Simulation summary

When Sc2B2O (No. 38) is calculated with r2SCAN meta-GGA, the first-stage gravimetric Mg uptake capacity is 4.8 %.